1. SiBiP (space group Pc): r2SCAN+rVV10 P 3p-band center vs. EF (occupied states) -3.83 eV
2. Y₂Ni₃CuAs₄ (space group P4̄m2): DFT (r2SCAN) As 4s-band center vs. EF (occupied states) -12.14 eV, per-atom electron population of the occupied As(4p) states 3.8, As 4p-band center vs. EF (occupied states) -4.61 eV
3. U₂ScB₆C₃ (space group P6/mmm): DFT (r2SCAN) B 2p-band center vs. EF (occupied states) -5.11 eV, per-atom electron population of the occupied C(2p) states 3.1, C 2p-band center vs. EF (occupied states) -5.26 eV
4. ZrSiTe (space group P4/nmm): r2SCAN+rVV10 Te 5p-band center vs. EF (occupied states) -3.08 eV
5. ThAsTe (space group P4/nmm): r2SCAN+rVV10 As 4p-band center vs. EF (occupied states) -3.06 eV, per-atom electron population of the occupied Te(5s) states 1.7, Te 5s-band center vs. EF (occupied states) -11.76 eV, per-atom electron population of the occupied Te(5p) states 4.3, Te 5p-band center vs. EF (occupied states) -3.45 eV